DFT results

Pt2GeSi (space group Pmn21, #31)
functional: r²SCAN
cell volume V: 126.0 Å³
number of formula units Z: 2

SnAg4Au (space group Amm2, #38)
functional: r²SCAN
cell volume V (Z = 2): 221.9 Å³